r2SCAN+rVV10 run on RbGeI3 (Pnma) finished: formation energy from the elements = -0.89 eV/atom
vdW-DF-cx run on Ba2Cu3O5 (Cmmm) finished: formation energy from the elements = -1.59 eV/atom
HSE06+D3(BJ) run on HfS3TeZr (Cm) finished: formation energy from the elements = -1.64 eV/atom
SevenNet-l3i5 (machine-learned potential) run on Ba2CuFO2 (R-3m) finished: formation energy from the elements = -2.39 eV/atom
r2SCAN run on Ga3N3Ta4Y2 (C2/c) finished: formation energy from the elements = -0.95 eV/atom
r2SCAN run on K2SnTe3 (C2/m) finished: formation energy from the elements = -0.75 eV/atom
r2SCAN run on N2STi2 (P6_3/mmc) finished: formation energy from the elements = -1.61 eV/atom
r2SCAN run on Sc2SnTe (R-3m) finished: formation energy from the elements = -1.01 eV/atom
r2SCAN run on P2PdSi3 (P1) finished: formation energy from the elements = -0.28 eV/atom
r2SCAN+rVV10 run on PtWCl6 (P-3) finished: formation energy from the elements = -0.90 eV/atom
r2SCAN+rVV10 run on CuRbTe4Y2 (Cmcm) finished: formation energy from the elements = -1.36 eV/atom
r2SCAN+rVV10 run on Al2Br8Ca (C2/c) finished: formation energy from the elements = -1.54 eV/atom